DFT (r2SCAN) predicts that TiMgTeO6 in P321 has a conventional cell volume of 295.1 Å³, a number of formula units Z of 3 and a volume per atom of 10.93 Å³.
r²SCAN+rVV10 predicts that OsFePb2O6 in R3 has a conventional cell volume (hexagonal axes) of 370.2 Å³, a number of formula units Z of 3 and a volume per atom of 12.34 Å³.
CHGNet 0.3.0 (machine-learned potential) predicts that ordered BeS0.5Se0.5 in P-4m2 has a conventional cell volume of 63.81 Å³, a number of atoms in the cell of 4 and a volume per atom of 15.95 Å³.
rVV10 predicts that Lu2CAt2 in P-3m1 has a conventional cell volume (5 atoms) of 136.2 Å³.